First-principles data

| Crystal | Symmetry | Case | Functional | Remark | Result |
|---|---|---|---|---|---|
| Ca₂Ni₆P₅ | I4/mmm | - | r²SCAN | - | unscreened plasma energy of the conduction electrons 4.08 eV; smallest principal Drude plasma energy ħω_p 3.16 eV; energy of the lowest plasmon mode 19.00 eV; solar absorptance of an opaque sample 46 %; daylight transmission at 10 nm thickness 39 %; width of the hyperbolic frequency range 0.00 eV |
| Ba₂Ta₅O₉ | P4/mmm | - | r²SCAN | metallic, and in good metals electrons carry most of the heat | Pugh's ductility index (B/G) 1.64; v_l 6.03 km s⁻¹; shear-wave speed c_s 3.50 km s⁻¹; average acoustic velocity 3.88 km s⁻¹; Debye temperature (Θ_D) 488 K; minimum lattice thermal conductivity κ_min 1.3 W/(m K) |
| Zr₄AuIn₃ | P4/mmm | - | the Boltzmann equation for a metal (on r2SCAN's electron-phonon coupling, with PBEsol's spin-orbit correction) | - | r2SCAN electron mean free path at 300 K, including any spin-orbit correction 7.0 nm; ρ_ph(300 K) from r2SCAN with any SOC correction 27.00 μΩ·cm; 300 K resistivity of 8-nm-wide square nanowires from r2SCAN, corrected for spin-orbit interaction where applicable 28.2 μΩ·cm; electron Drude lifetime τ_D at T = 300 K from r2SCAN, with spin–orbit correction if any 11.9 fs; ratio of the largest to the smallest principal resistivity 3.49; phonon-limited resistivity along the most conductive direction at 300 K 20.57 μΩ·cm |
| YLa2O4Cl | P4/mmm | - | HSE | - | cell volume per atom 18.4 Å^3/atom |
| 2H-MoSeS | P6₃mc | V_Se | r2SCAN+rVV10 with HSE06 band edges | - | number of singly occupied orbitals in the 0 charge state 0.00; number of singly occupied orbitals in the -1 charge state 1 |
| K₂PbZn₂Se₄ | C2/m | - | r2SCAN+rVV10 | - | average Bader volume of K 22.4 Å³; average Bader volume of Pb 24.6 Å³; average Bader volume of Zn 14.4 Å³; average Bader volume of Se 36.6 Å³ |
| LaY2Al | Immm | - | r²SCAN | - | distance to the convex hull 63 meV per atom; atomization energy per atom 4.13 eV atom⁻¹; mass per unit volume 4.72 g/cm3 |
| Cs2GeS4 | C2/m | - | r2SCAN+rVV10 | - | vibrational Helmholtz free energy at 50 K 31 meV per atom; vibrational Helmholtz free energy at 100 K 24 meV per atom; vibrational Helmholtz free energy at 200 K 0.0 meV per atom; vibrational Helmholtz free energy at 298 K -35 meV per atom; vibrational Helmholtz free energy at 600 K -185 meV per atom; vibrational Helmholtz free energy at 1000 K -442 meV per atom |
| Zn2SnSe3S | Cm | - | r²SCAN | - | E_form -0.67 eV atom⁻¹ |
| MnSn4Te5 | I4 | (130) surface, ending in Te over MnSn4Te3 | r2SCAN+rVV10 | - | surface energy averaged over both terminations 0.35 J m⁻²; average tensile surface stress (τ_11 + τ_22)/2 -0.2 N/m |
| RbAuO₂ | C2/m | - | TASK | - | R(589 nm) 12.26 %; refractive index at 589 nm 2.077; Im(ñ) at 589 nm 0.011; refractive index at 193 nm 1.397; Im(ñ) at 193 nm 0.267 |
| CaCuGa₆ | P4/mmm | - | MACE-MPA-0 (machine-learned potential) | - | E_form -0.29 eV atom⁻¹ |